Calculated properties

[r2SCAN shifted to the HSE06 gap] FeSeS [P2/m]: computed energy difference ΔE (absorption onset minus band gap) = 0.29 eV, photon energy hν at the 10 per micron onset of direct absorption = 2.01 eV, absorption coefficient at 589 nm from direct transitions = 20 per μm, ideal solar cell efficiency η (thickness L = 0.5 μm, direct absorption) = 22.7 %
[r2SCAN+rVV10] Sn₃O₅Te [Pmn2₁]: computed energy band gap = 0.0 eV
[r2SCAN+rVV10] Tl₃TaTe₄ [Pnma]: magnetic moment per atom = 0.0 μB per atom
[DFT (r2SCAN)] Ca₃Mg [P4/mmm]: wavelength at the reflectance minimum = 420 nm, minimum reflectance of the dip = 51 %
[DFT (r2SCAN)] ScHf₄Ru₅ [P4/mmm]: formation enthalpy = -0.8 eV/atom
[r2SCAN+rVV10] BaBi₂O₄ [R3̄m], atomically thin sheet, 3-layer: computed energy band gap = 2.6 eV
[DFT (r2SCAN)] VCoPt₂ [P4/mmm]: DOS at the Fermi level = 0.69 per eV per atom
[r2SCAN+U] Fe₃OF₅ [C2/m], temp. 300 K: intragranular κ_lat along the a axis (grain size 100 nm) = 5.4 W/(m·K), κ_L along b in a single 100 nm grain = 4.5 W/(m·K), lattice thermal conductivity along the c axis within a single 100 nm grain = 5.1 W/(m·K)